First-principles data

1. scandium sesquitelluride (space group Immm): HSE06 unit cell volume (Z = 2) 305.6 Å³
2. TiTa<sub>2</sub>ZrB<sub>4</sub> (space group Pmm2): TPSS unit cell volume 92.59 Å³, number of formula units Z 1
3. FeLaF<sub>6</sub> (space group Fm-3m): PET-OMat-S (machine-learned potential) unit cell volume 631.9 Å³, number of atoms in the cell 32
4. TaBiSn<sub>2</sub>O<sub>6</sub> (space group Pmm2): r2SCAN+rVV10 unit cell volume 160.8 Å³, number of atoms in the cell 10, volume per atom 16.08 Å³
5. NiTc<sub>4</sub>C<sub>2</sub> (space group C2/m): r2SCAN cell volume (28 atoms) 318.6 Å³
6. AgAu<sub>2</sub>Si (space group R-3m): BEEF-vdW unit-cell volume (hexagonal axes) 215.3 Å³, number of formula units Z 3
7. hydrogen iodide (space group Pnma): r2SCAN+D3(BJ) conventional cell volume (Z = 4) 228.1 Å³
8. PbPd<sub>4</sub>Mg<sub>3</sub> (space group Im-3m): r2SCAN cell volume V (16 atoms) 268.3 Å³
9. MoVNb (space group P3m1): LDA cell volume (3 atoms) 44.54 Å³
10. Ta<sub>2</sub>Ge<sub>3</sub> (space group I4/mmm): r2SCAN unit-cell volume 163.3 Å³, number of atoms in the cell 10
11. Sb<sub>2</sub>Se<sub>2</sub>Te (space group R-3m): PET-OMat-S+D3(BJ) (machine-learned potential) unit cell volume (hexagonal axes) 422.9 Å³, number of atoms in the cell 15, volume per atom 28.19 Å³
12. ordered Mn<sub>8</sub>Sn<sub>0.5</sub>Ge<sub>0.5</sub> (space group C2/m): r2SCAN cell volume (36 atoms) 403.4 Å³, volume per atom 11.21 Å³
13. CaBa<sub>3</sub> (space group P4/mmm): PET-OMAD-S (machine-learned potential) unit cell volume 213.2 Å³, number of formula units Z 1
14. Co<sub>2</sub>TaP<sub>2</sub> (space group P-3m1): AM05 conventional cell volume 63.83 Å³, number of atoms in the cell 5, volume per atom 12.77 Å³
15. CsK2Fe8Te8 (space group Cm): r2SCAN volume of the conventional unit cell 1078 Å³, number of formula units Z 2, volume per atom 28.37 Å³
16. Sr2FeO2F2 (space group I4/mmm): MACE-MPA-0 (machine-learned potential) volume of the unit cell (Z = 2) 218.9 Å³, volume per atom 15.64 Å³